MACE-MPA-0 (machine-learned potential) predicts that TiS (space group P63/mmc) (-2.4% biaxial strain in the (10-10) plane) has a softest optical mode frequency at q = 0 (negative if unstable) of 211.2 cm-1.
GGA-PBEsol gives ordered Cd0.5Mg0.5S0.25Se0.75 (space group P3m1, no. 156) a softest optical mode frequency at q = 0 (negative if unstable) of 30.90 cm-1.
MACE-MPA-0 (machine-learned potential) gives Co5NiSe8 (space group F-43m) a softest optical mode frequency at q = 0 (negative if unstable) of 92.13 cm-1.
PET-OMAD-S (machine-learned potential) predicts that Ba3Zn3SbAs2H3 (space group R3, no. 146) has a softest optical mode frequency at q = 0 (negative if unstable) of 68.42 cm-1.
r²SCAN predicts that Al5P4Sb (space group I-4) (-1.5% biaxial strain in the (001) plane) has a softest optical mode frequency at q = 0 (negative if unstable) of 123.4 cm-1, a mean phonon thermal conductivity κph at a temperature of 300 K of 32.38 W/m-K, a lattice thermal conductivity κ⊥ (normal to c) at room temperature of 32.50 W/m-K, a c-axis κ_lat at room temperature of 32.13 W/m-K and a lattice thermal conductivity (κxx + κyy + κzz)/3 at room temperature with one isotope per element of 32.70 W/m-K.
r²SCAN gives D0a NbNi3 (uniaxial strain ∥ [010]: +2%) a softest optical mode frequency at q = 0 (negative if unstable) of 143.5 cm-1.
r²SCAN predicts that As4SiS8 (space group F-43m, no. 216) (under 0.5 GPa pressure) has a softest optical mode frequency at q = 0 (negative if unstable) of 47.31 cm-1, a direction-averaged optical dielectric constant of 10.08, a directionally averaged long-wavelength refractive index of 3.174 and a linear birefringence (e-ray index minus o-ray index) of 0.000.
PET-OMAD-S (machine-learned potential) gives LiBeP (space group F-43m, no. 216) a softest optical mode frequency at q = 0 (negative if unstable) of 454.5 cm-1.
r²SCAN gives ScGaAl2N4 (space group P4mm) (at 2 GPa) a softest optical mode frequency at q = 0 (negative if unstable) of 155.9 cm-1, a mean phonon thermal conductivity κph at a temperature of 300 K of 8.145 W/m-K, a lattice thermal conductivity κ⊥ (normal to c) at room temperature of 8.798 W/m-K, a c-axis κ_lat at room temperature of 6.840 W/m-K and a lattice thermal conductivity (κxx + κyy + κzz)/3 at room temperature with one isotope per element of 8.158 W/m-K.
r²SCAN gives gamma-CsPbI3 (space group Pnma) (-0.8% uniaxial strain along [100]) a softest optical mode frequency at q = 0 (negative if unstable) of 16.72 cm-1.
r²SCAN gives Sn5Si2C (space group P3m1, no. 156) (under 4 GPa pressure) a softest optical mode frequency at q = 0 (negative if unstable) of 30.57 cm-1.
r²SCAN gives Ga3NAs2 (space group P3m1) (-1.2% biaxial strain in the (10-10) plane) a softest optical mode frequency at q = 0 (negative if unstable) of 56.48 cm-1.